At the DFT-PBEsol level, cubic BaF₂ (+1.2% strain applied along the [001] axis) shows a calculated density of 4.952 g/cm^3, a mean distance to the closest neighbouring atom of 2.673 Å, a min. F–1NN distance of 2.673 Å, a longest F–neighbour distance in the first coordination sphere of 2.673 Å and an average transverse strain of -0.383 %. Measurements on unstrained BaF2 (Fm-3m) find a density of 4.89 g/cm³ (printed as specific gravity).

According to r2SCAN+U, 4H-SrMnO₃ has a calculated density of 5.42 g/cm^3 and an energy above the convex hull of competing phases of -41 meV per atom.